Task: estimate the r2SCAN result for ZnMoO₄ [No. 2].
Answer: self-trapped electron level depth 1.68 eV and self-trapping energy EST for electrons 0.68 eV

Task: estimate the r2SCAN result for CsNaTiO3 [Cmcm].
Answer: self-trapped electron level depth 1.53 eV, self-trapping energy EST for electrons 0.56 eV and EST (electron localised on a metal or metalloid) 0.56 eV